Computed values

[r2SCAN] nickel gold antimonide NiAuSb₂ (space group P-3m1): total spin moment = 0.00 μB/formula unit
[r²SCAN+rVV10] MnPo (space group P4/nmm): total spin moment = 0.00 μB/formula unit